Simulation summary

* U$_2$Sn$_5$Bi (space group Pmmm): r2SCAN meta-GGA total magnetic moment per formula unit 0.00 μB